cubic Mg₃ZnO₄ in P4̄3m, Cl incorporated on the O sublattice / HSE06 hybrid DFT (remark: further charges may be stable) / (+/0) defect level above the top of the valence band: 4.33 eV / (+/0) defect level below the bottom of the conduction band: 0.12 eV